r2SCAN run on ZrPt9Sb2 (P4/mmm) finished: interband part of Im ε(ω) at a photon energy of 0.5 eV = 40, interband part of Im ε(ω) at a photon energy of 0.75 eV = 25, interband part of Im ε(ω) at a photon energy of 1 eV = 34, interband part of Im ε(ω) at a photon energy of 1.25 eV = 39, interband part of Im ε(ω) at a photon energy of 1.5 eV = 33, interband part of Im ε(ω) at a photon energy of 2 eV = 31
r²SCAN+U run on Mg5NiO6 (C2/m, no. 12) finished: C11 = 356 GPa, C12 = 88.1 GPa, C13 = 77.3 GPa, C22 = 356 GPa, C23 = 77.2 GPa, C33 = 367 GPa
PBEsol0 run on Cs2Hg3Se4 (C2/m, no. 12) finished: calculated width of the largest electronic gap close to E_F = 2.739 eV, calculated HOMO-LUMO gap = 2.739 eV; vs expt.: Cs2Hg3Se4 (Ibam): band gap 2.6 eV
RPBE run on CaI2 (P-3m1, no. 164) finished: volume per atom = 54 Å³ per atom